HSE06 hybrid DFT run on Ru₂PdO₆ (No. 150) finished: theoretical band gap E_g = 0.71 eV
HSE06 hybrid DFT run on Th3PuO8 (R-3m) finished: theoretical band gap E_g = 2.53 eV